Simulation summary

| Crystal | Symmetry | Functional | Result |
|---|---|---|---|
| La2MgTiAl2 | C2/m | r2SCAN meta-GGA | density 4.59 g/cm³; energy above competing phases 93 meV/atom; cohesive energy 3.84 eV/atom; states at Fermi level 0.60 per eV per atom |
| monoclinic RbTcF4 | C2/c | r2SCAN+rVV10 | density 4.34 g/cm³; cohesive energy 4.36 eV/atom |
| orthorhombic Tl4BrCl3 | Pmmm | r2SCAN+rVV10 | density 7.39 g/cm³; energy above competing phases 4 meV/atom; cohesive energy 3.00 eV/atom |
| rhombohedral P8S3 | R3 | r2SCAN+rVV10 | density 2.06 g/cm³; energy above competing phases 56 meV/atom; cohesive energy 3.46 eV/atom |